{"compound": "Cu16Cd7Sn8WTe16S16", "space_group": "Cm", "method": "r²SCAN+rVV10", "bulk modulus [GPa]": 57}
{"compound": "ordered W0.5Mo0.5B", "space_group": "I41md", "method": "r2SCAN meta-GGA", "bulk modulus [GPa]": 344}
{"compound": "KInO2", "space_group": "R-3m", "method": "r2SCAN meta-GGA", "bulk modulus [GPa]": 101}
{"compound": "Sc2IrAgGa4", "space_group": "Amm2", "method": "r2SCAN meta-GGA", "bulk modulus [GPa]": 118}
{"compound": "ordered AlAs0.5Sb0.5", "space_group": "R3m", "method": "r2SCAN meta-GGA", "bulk modulus [GPa]": 64}
{"compound": "VMoTaO6", "space_group": "P-421m", "method": "GGA-PBEsol", "bulk modulus [GPa]": 261}
{"compound": "Sc5Se3", "space_group": "Pnma", "method": "r2SCAN meta-GGA", "bulk modulus [GPa]": 78}
{"compound": "ordered Mg0.25Zn0.25Cd0.5Te", "space_group": "Pm", "method": "PET-OMAD-S (machine-learned potential)", "bulk modulus [GPa]": 40}
{"compound": "AgCu2GaS4", "space_group": "I-42m", "method": "r2SCAN meta-GGA", "bulk modulus [GPa]": 80}
{"compound": "ordered Cd0.75Hg0.25S0.75Se0.25", "space_group": "P3m1", "method": "Stillinger-Weber (force field)", "bulk modulus [GPa]": 61}
{"compound": "MgCrIr2", "space_group": "P4/mmm", "method": "r2SCAN meta-GGA", "bulk modulus [GPa]": 193}
{"compound": "NaPd3HgPb4", "space_group": "P6/mmm", "method": "r2SCAN meta-GGA", "bulk modulus [GPa]": 52}